CsH2S3 (P1) was studied in r2SCAN+rVV10, where its volume of the conventional unit cell equals 305.0 Å³, its number of formula units Z equals 2 and its volume per atom equals 25.42 Å³.